First-principles data

| compound | symmetry | method | result |
|---|---|---|---|
| CsKMnO$_{3}$ | #63 | PBE+U | unit cell volume (Z = 4) 436.8 Å³ |
| fergusonite lanthanum niobate | - | PET-OMat-S+D3(BJ) (machine-learned potential) | unit cell volume 336.7 Å³; number of atoms in the cell 24; volume per atom 14.03 Å³ |
| Sb$_{2}$SiO$_{5}$ | #36 | AM05 | unit cell volume 431.4 Å³; number of formula units Z 4 |
| GaSbO$_{4}$ (gallium antimonate) | #109 | r2SCAN | unit cell volume (Z = 4) 258.0 Å³ |
| Ti$_{3}$Pt$_{3}$Ge$_{2}$C | #119 | PBEsol | unit cell volume (18 atoms) 291.6 Å³ |
| Te$_{2}$O$_{3}$F$_{2}$ | #2 | r²SCAN+D4 | unit cell volume 202.2 Å³; number of atoms in the cell 14 |
| Cr3Si-type trimolybdenum silicide | - | LDA | unit cell volume 112.7 Å³; number of formula units Z 2; volume per atom 14.08 Å³ |
| Mg3P2 | P-3m1 | HSE06 | unit cell volume 96.85 Å³; number of formula units Z 1; volume per atom 19.37 Å³ |